First-principles data

rhombohedral Sr2SiGeH12 [R-3m, No. 166]
functional: SOGGA
remark: doubtful
directionally averaged hole effective mass (harmonic mean): 0.603 m0

WCrRhIr [Pmmm]
functional: DFT (r2SCAN)
elastic modulus c44: 233 GPa
elastic modulus c55: 198 GPa
elastic modulus c66: 212 GPa

orthorhombic CuInZrS3 [Cmcm, No. 63]
functional: HSE06+SOC
intrinsic thermopower at 600 K with a scattering rate proportional to the density of states: 637 uV/K
intrinsic thermopower at 900 K with a scattering rate proportional to the density of states: 437 uV/K

monoclinic NaLiPdF5 [C2/c, No. 15]
functional: DFT (r2SCAN)
average partial charge on sodium by Bader partitioning: 0.92 e
average partial charge on lithium by Bader partitioning: 0.91 e
average partial charge on palladium by Bader partitioning: 1.62 e
average partial charge on fluorine by Bader partitioning: -0.69 e

tetragonal CaZnBi2 [P4/nmm, No. 129]
functional: DFT (r2SCAN)
calculated bandgap energy: 0.00 eV

CaAg4As2 [R-3m]
functional: DFT (r2SCAN)
Ca 3d PDOS at E_F (states/eV/Ca atom): 0.11
Ag 4d PDOS at E_F (states/eV/Ag atom): 0.016
As 4s PDOS at E_F (states/eV/As atom): 0.003
As 4p PDOS at E_F (states/eV/As atom): 0.13

orthorhombic SrCaHf2O6 [Imm2, No. 44], conduction-band electrons
functional: r2SCAN+SOC
peak thermoelectric power factor per relaxation time at 300 K: 4.2 ×10¹⁰ W/(m K² s)
peak thermoelectric power factor per relaxation time at 600 K: 16 ×10¹⁰ W/(m K² s)
peak thermoelectric power factor per relaxation time at 900 K: 36 ×10¹⁰ W/(m K² s)

CaMgTi2O6 [R3]
functional: DFT (r2SCAN)
remark: signs depend on the cell's orientation
piezoelectric charge coefficient d11: 3.2 pC/N
piezoelectric charge coefficient d14: -0.5 pC/N
piezoelectric charge coefficient d15: -4.2 pC/N
piezoelectric charge coefficient d22: -0.7 pC/N
piezoelectric charge coefficient d31: 0.1 pC/N
piezoelectric charge coefficient d33: -3.5 pC/N